DFT results

crystal & symmetry & system & experimental value & theory & remark & result \\
\hline
SiC & - & Hf migration by the interstitial mechanism, 4H, charge 0 & - & CCSD(T) embedded in RPA+ & The lowest form's or the saddle's largest moves, in the smaller cell and then in HSE06, add up to over 0.8 Å, so HSE06's value is less sure; this method missed its lab check & migration barrier (within the (0 0 1) plane) 1.78 eV \\
monoclinic Zr$_{4}$ON & C2/c, monoclinic & - & - & r2SCAN & - & states at the Fermi level 0.64 per eV per atom \\
L12 Fe$_{3}$Ge & - & +1.6% biaxial strain in the (001) plane & unstrained Fe3Ge (cubic L1_2 (ε1), Pm-3m): saturation moment per atom 1.65 μB (0 K) & mBEEF & - & net moment 1.90 μB per atom \\
monoclinic C$_{14}$H$_{12}$Cl$_{2}$N$_{2}$O$_{2}$Os & C2/c, monoclinic & - & - & r2SCAN+rVV10 & - & cohesive energy with spin-orbit coupling 5.16 eV/atom \\
tetragonal MgCd$_{2}$HgS$_{4}$ & I-42m, tetragonal & -1% biaxial strain in the (001) plane & - & mBEEF & - & volume 24.8 Å³ per atom \\
cubic TaRhPtCu & F-43m, cubic & - & - & OFR2 & - & volume 14.5 Å³ per atom \\
rhombohedral Y$_{2}$Ir$_{3}$Cu & R-3m, rhombohedral & - & - & PBEsol & - & volume 17.0 Å³ per atom \\
tetragonal Mn$_{2}$IrS$_{4}$ & P4$_{1}$22, tetragonal & - & - & r2SCAN & - & nearest neighbours (Ir–S) 2.37 Å; nearest neighbours (Mn–S) 2.38 Å \\
tetragonal Si$_{7}$C & P-4m2, tetragonal & -1.6% biaxial strain in the (110) plane & - & GFN1-xTB (tight binding) & - & volume 18.5 Å³ per atom \\
hexagonal SrAg$_{3}$Si$_{2}$ & P6/mmm, hexagonal & - & - & vdW-DF2 & - & density of states within about 0.2 eV of the Fermi level 0.515 states/eV per atom \\
tetragonal Ca$_{2}$RhIr$_{3}$Sn$_{4}$ & P-4m2, tetragonal & - & - & r2SCAN & - & colour CIELAB (L*) 80; colour CIELAB (a*) 1; colour CIELAB (b*) 7; colour CIELAB (C*) 8 \\
orthorhombic Fe$_{5}$PtPd$_{4}$ & Cmmm, orthorhombic & - & - & SCAN+rVV10 & - & net moment 1.74 μB per atom \\
monoclinic NbPtGe & P2$_{1}$/m, monoclinic & neutral vacancy on the Nb sublattice (next to 5 Ge and 5 Pt), 36-atom cell, from the pure elements & - & r2SCAN+SOC & doubtful: it includes the strain energy of another functional's geometry & defect formation energy 0.76 eV \\
orthorhombic IrIn$_{4}$S & Imma, orthorhombic & - & - & r2SCAN & - & field gradient Vzz (S) -2.90 ×10²¹ V/m²; field gradient's asymmetry (S) 0.05; quadrupole coupling size (S) 4.87 MHz; highest NQR line (S) 2.44 MHz \\
rhombohedral CsLaS$_{2}$ & R-3m, rhombohedral & - & - & PET-OMat-S (machine-learned potential) & - & energy of formation -1.90 eV per atom \\
rhombohedral Mn$_{3}$Co$_{3}$Ga$_{2}$ & R3m, rhombohedral & - & - & r2SCAN & - & shear modulus 85 GPa; Young's modulus 213 GPa \\
cubic ZrNbMoRu & F-43m, cubic & - & - & PBEsol & - & density of states within about 0.2 eV of the Fermi level 0.781 states/eV per atom; mean Fermi velocity 4.139 10⁵ m/s; shear modulus (Hill average) 88.09 GPa; Young's modulus (Hill average) 232.2 GPa; elastic constant C11 384.6 GPa; elastic constant C12 126.4 GPa \\
Re–O-terminated diamond(001) interface & - & - & - & r2SCAN & - & interface energy -0.40 J/m² \\
4H SiC(11-20)/orthorhombic Si$_{2}$N$_{2}$O(110) & - & - & - & r2SCAN+rVV10 & - & work of separation 3.49 J/m²; shortest distance across 1.77 Å; interface dipole 0.39 eV \\
tetragonal V$_{8}$Mo & I4/mmm, tetragonal & - & - & r2SCAN & - & states at the Fermi level per eV per atom of its element (V 3d) 1.22; states at the Fermi level per eV per atom of its element (Mo 4d) 0.51 \\
monoclinic SrPdPtBi$_{2}$ & P2$_{1}$/m, monoclinic & - & - & r2SCAN+rVV10 & metallic, and in good metals electrons carry most of the heat & bulk over shear modulus 4.61; longitudinal sound speed 3.10 km/s; transverse sound speed 1.27 km/s; mean sound speed 1.44 km/s; Debye temperature 146 K; minimum lattice thermal conductivity 0.37 W/(m K) \\
orthorhombic CsErZnSe$_{3}$ & Cmcm, orthorhombic & H interstitial defect & - & HSE06 & 4f levels left out & transition level above valence band (+1/-1) 1.79 eV; transition level below conduction band (+1/-1) 1.26 eV \\
orthorhombic BaLa$_{2}$S$_{4}$(100) & Pnma, orthorhombic & terminated by Ba over S, from the bulk band edges & - & r2SCAN+rVV10 & - & surface ionization energy 4.48 eV \\
tetragonal KGaPbS$_{4}$ & I-4, tetragonal & - & - & SevenNet-l3i5 (machine-learned potential) & - & elastic constant C44 8.72 GPa; Poisson's ratio (Hill average) 0.299; longitudinal speed of sound in a polycrystal 2.902 km/s; transverse speed of sound in a polycrystal 1.555 km/s; elastic Debye temperature 162.9 K \\